DFT results

Q: What does DFT (r2SCAN) give for the dilute limit of Si doping in AlZr3C2 MAX phase (remark: it replaces Al)?
A: The heat of solution at saturation is 0.69 eV and the change of volume is -4.8 Å³ per solute atom.

Task: estimate the DFT (r2SCAN) result for trigonal CsEuS2O8 (P-3, #147).
Answer: electrons per atom (filled shells, S 3p) 1.2, band centre from the valence band top (filled shells, S 3p) -6.05 eV, electrons per atom (filled shells, O 2p) 4.9 and band centre from the valence band top (filled shells, O 2p) -2.71 eV

Q: What does r2SCAN+rVV10 give for the LuNbO4(22-1)/Cs2O(0001) interface, coincidence cell 2?
A: The work of separation is 0.350 J/m², the shortest distance across is 2.98 Å and the interface dipole is 2.11 eV.

Q: What does hybrid DFT (HSE06) give for the Al_Si-O_i associate in 4H-SiC?
A: The metastable transition level above valence band (-2/-3) is 2.17 eV and the metastable transition level below conduction band (-2/-3) is 0.97 eV.